According to r2SCAN+rVV10 with HSE06 band edges, the 2D heterostructure WTeSe/WS2 (remark: this method failed a lab check: barrier for holes) has a valence-band edge of WS2 above that of WTeSe of -0.451 eV.
At the r2SCAN+rVV10 with HSE06 band edges level, Cu2WS4 on MoSi2N4 (remark: this method failed a lab check: barrier for holes) shows a valence-band edge of MoSi2N4 above that of Cu2WS4 of 0.402 eV.
At the r2SCAN+rVV10 with HSE06 band edges level, PtSeTe on HfSeS (remark: unreliable, as it has next to no gap; this method failed a lab check: barrier for holes) shows a valence-band edge of HfSeS above that of PtSeTe of -1.200 eV.
At the r2SCAN+rVV10 with HSE06 band edges level, the 2D heterostructure InOBr/CdI2 (remark: this method failed a lab check: barrier for holes) shows a valence-band edge of CdI2 above that of InOBr of 1.31 eV.
At the r2SCAN+rVV10 with HSE06 band edges level, the 2D heterostructure ZrSe2/PdS2 (remark: this method failed a lab check: barrier for holes) shows a valence-band edge of PdS2 above that of ZrSe2 of -0.264 eV.
According to r2SCAN+rVV10 with HSE06 band edges, ZrNBr on PtTeS (remark: this method failed a lab check: barrier for holes) has a valence-band edge of PtTeS above that of ZrNBr of 0.516 eV.
At the r2SCAN+rVV10 with HSE06 band edges level, the 2D heterostructure MoSSe/Mo0.5W0.5Se2 (remark: this method failed a lab check: barrier for holes) shows a valence-band edge of Mo0.5W0.5Se2 above that of MoSSe of 0.161 eV.
According to r2SCAN+rVV10 with HSE06 band edges, the 2D heterostructure GaS/ZrS3 (remark: this method failed a lab check: barrier for holes) has a valence-band edge of ZrS3 above that of GaS of 0.201 eV.
According to r2SCAN+rVV10 with HSE06 band edges, the 2D heterostructure MoSSe/PtSeS (remark: this method failed a lab check: barrier for holes) has a valence-band edge of PtSeS above that of MoSSe of -1.04 eV.
According to r2SCAN+rVV10 with HSE06 band edges, the 2D heterostructure SnSb2Te4/MoSeTe (remark: this method failed a lab check: barrier for holes) has a valence-band edge of MoSeTe above that of SnSb2Te4 of -0.0737 eV.
According to r2SCAN+rVV10 with HSE06 band edges, MoS2 on WSi2N4 (remark: this method failed a lab check: barrier for holes) has a valence-band edge of WSi2N4 above that of MoS2 of 0.526 eV.
At the r2SCAN+rVV10 with HSE06 band edges level, the 2D heterostructure WSTe/MoSe2 (remark: this method failed a lab check: barrier for holes) shows a valence-band edge of MoSe2 above that of WSTe of -0.921 eV.
According to r2SCAN+rVV10 with HSE06 band edges, BiOCl on GaSe (remark: this method failed a lab check: barrier for holes) has a valence-band edge of GaSe above that of BiOCl of 1.84 eV.
According to r2SCAN+rVV10 with HSE06 band edges, the 2D heterostructure PbFI/GeH (remark: this method failed a lab check: barrier for holes) has a valence-band edge of GeH above that of PbFI of 1.85 eV.
According to r2SCAN+rVV10 with HSE06 band edges, the 2D heterostructure Sb2Te3/MoS2 (remark: this method failed a lab check: barrier for holes) has a valence-band edge of MoS2 above that of Sb2Te3 of -0.976 eV.
At the r2SCAN+rVV10 with HSE06 band edges level, the 2D heterostructure PtSe2/PtSTe (remark: this method failed a lab check: barrier for holes) shows a valence-band edge of PtSTe above that of PtSe2 of 0.659 eV.
At the r2SCAN+rVV10 with HSE06 band edges level, the 2D heterostructure GeH/PtTeSe (remark: this method failed a lab check: barrier for holes) shows a valence-band edge of PtTeSe above that of GeH of -0.527 eV.
At the r2SCAN+rVV10 with HSE06 band edges level, the 2D heterostructure CdI2/WSi2N4 (remark: this method failed a lab check: barrier for holes) shows a valence-band edge of WSi2N4 above that of CdI2 of 0.970 eV.
At the r2SCAN+rVV10 with HSE06 band edges level, the 2D heterostructure phosphorene/MoSSe (remark: this method failed a lab check: barrier for holes) shows a valence-band edge of MoSSe above that of phosphorene of -0.207 eV.
According to r2SCAN+rVV10 with HSE06 band edges, the 2D heterostructure antimonene/HgI2 (remark: this method failed a lab check: barrier for holes) has a valence-band edge of HgI2 above that of antimonene of -1.461 eV.
According to r2SCAN+rVV10 with HSE06 band edges, the 2D heterostructure YOI/BiOBr (remark: this method failed a lab check: barrier for holes) has a valence-band edge of BiOBr above that of YOI of -1.10 eV.
At the r2SCAN+rVV10 with HSE06 band edges level, the 2D heterostructure PtSeTe/Mo0.25W0.75S2 (remark: this method failed a lab check: barrier for holes) shows a valence-band edge of Mo0.25W0.75S2 above that of PtSeTe of -1.063 eV.
At the r2SCAN+rVV10 with HSE06 band edges level, the 2D heterostructure MoSi2N4/MoSSe (remark: this method failed a lab check: barrier for holes) shows a valence-band edge of MoSSe above that of MoSi2N4 of 0.439 eV.